Simulation summary

GGA-PBEsol gives Si3GeC4 [P-43m, #215] a conventional cell volume of 85.74 Å³ and a number of formula units Z of 1.